cubic W7Ta in Im-3m, cubic by DFT-r2SCAN → total e–ph coupling constant 0.20, Σλ_ν/λ for the three lowest phonon branches (ν = 1–3) 14 %, SC transition temperature (Tc) 0.00 K, Tc^aniso 0.00 K, electronic specific heat coefficient γ including electron-phonon enhancement 7.7 mJ/(K² mol of formula units), spin-summed density of states at the Fermi energy 0.34 per eV per atom